1. In2BiSb [I-42d, tetragonal]: r2SCAN+rVV10 (remark: may be too low, without LO-TO splitting) upper limit of the phonon spectrum 175 cm^-1
2. BaAgInP2(1 1 0) surface [C2/m, monoclinic], t_film = 8.1 Å: HSE12 calculated energy band gap 1.63 eV
3. Rb3Sr2NpSe6 [C2/m, monoclinic]: r2SCAN+rVV10 electron DOS effective mass 5.3 m₀, effective density of states in the conduction band at 300 K 3e+20 cm^-3, energy separation to the next conduction band of the same spin 0.01 eV, effective mass of a hole (m*h) 5.7 m₀, hole density-of-states effective mass 7.7 m₀, NV (300 K) 5.4e+20 cm^-3
4. BaPr2FeS5 [I4/mcm, tetragonal]: r²SCAN average Bader charge of Ba 1.53 e, average Bader charge of Pr 1.93 e, average Bader charge of Fe 1.04 e, average Bader charge of S -1.29 e
5. Mg4InSn5 [P4/mmm, tetragonal]: r²SCAN density of states at the Fermi level with spin-orbit coupling 0.45 per eV per atom
6. Cu2GaAlSe2S2 [C2, monoclinic]: r²SCAN (remark: signs depend on the cell's orientation) electronic contribution to the Pockels coefficient r43 0.97 pm/V, electronic contribution to the Pockels coefficient r32 0.97 pm/V, electronic contribution to the Pockels coefficient r61 -0.55 pm/V, electronic contribution to the Pockels coefficient r12 -0.55 pm/V, electronic contribution to the Pockels coefficient r22 0.42 pm/V, electronic contribution to the Pockels coefficient r41 0.34 pm/V
7. Ba2PmInS5 [Cmc2_1, orthorhombic]: HSE (remark: 4f levels left out) calculated minimum direct band gap 2.60 eV
8. ZrTe2 [R-3m, rhombohedral]: r2SCAN+rVV10 unscreened plasma energy of the conduction electrons 1.84 eV, lowest principal unscreened plasma frequency 0.78 eV, energy of the lowest plasmon mode 0.48 eV, photon-energy span of the clear window above the plasmon 0.24 eV, plasmonic FOM (−Re ε/Im ε) at 633 nm 0.15, solar absorptance αs (opaque) 59 %
9. V4NiGaC2 [P-6m2]: MACE-MPA-0 (machine-learned potential) lowest zone-center optical phonon frequency (negative if imaginary) 63.46 cm^-1
10. AgIn2AsS2 [I-4m2, tetragonal], electron transport: HSE06 + spin-orbit coupling S (300 K, doping 1e+18 cm⁻³) -208 μV/K, S (300 K, doping 1e+19 cm⁻³) -71 μV/K, S (300 K, doping 1e+20 cm⁻³) -22 μV/K
11. cubic magnesium aluminate (100)/cubic silver chloride (100) heterostructure: r2SCAN+rVV10 with HSE06 band edges valence band offset ΔEv (positive if lower in AgCl) -1.75 eV, conduction band offset ΔEc (positive if lower in AgCl) 3.16 eV
12. rhombohedral KPrO2(10-14)/orthorhombic bismuth vanadate (010) junction: r2SCAN+rVV10 ideal work of separation 1.00 J/m², shortest interatomic distance across the interface 2.13 angstrom, interface dipole -2.45 eV